According to PBEsol+DMFT, Hf2MnFeIr2Al2 (P-4m2) has an electronic specific-heat coefficient γ of 42.928 mJ/(mol K²). According to PBEsol+DMFT, Nb3B2 (P4/mbm) (+2% uniaxial strain along [110]) has an electronic specific-heat coefficient γ of 3.155 mJ/(mol K²). According to PBEsol+DMFT, monoclinic Sn₄Au₂Ni (C2/m, monoclinic) has an electronic specific-heat coefficient γ of 7.357 mJ/(mol K²). At the PBEsol+DMFT level, monoclinic Nb₈B₃C (C2/m, monoclinic) shows an electronic specific-heat coefficient γ of 23.96 mJ/(mol K²). At the PBEsol+DMFT level, orthorhombic Ru₃IrO₈ (Immm, orthorhombic) (remark: doubtful: the result may have an error that comes from the set-up or the analysis) shows an electronic specific-heat coefficient γ of 56.83 mJ/(mol K²). According to PBEsol+DMFT, tetragonal Ga₂Al₂Co₂Mn (P4mm, tetragonal) (periodic 1/1 multilayer) has an electronic specific-heat coefficient γ of 36.512 mJ/(mol K²). At the PBEsol+DMFT level, trigonal MoZrGeS₆ (P3m1, trigonal) shows an electronic specific-heat coefficient γ of 5.238 mJ/(mol K²). At the PBEsol+DMFT level, NbAl (Fd-3m) shows an electronic specific-heat coefficient γ of 3.466 mJ/(mol K²).